First-principles data

orthorhombic NaPtPb2 [Cmcm, no. 63] by revTPSS -> E_form -0.2 eV/atom
rhombohedral MgCdHg2Se4 [R3m, no. 160] by PET-MAD-S 1.6+D3(BJ) (machine-learned potential) -> E_form -0.7 eV/atom
C2H12ClNNa2O8P2 [P21/m] by r2SCAN+rVV10 -> E_form -1.2 eV/atom
tetragonal MoRu3Si2 [P4/mmm, no. 123] by HSE06 hybrid DFT (remark: doubtful: it includes the strain energy of another functional's geometry) -> E_form -0.6 eV/atom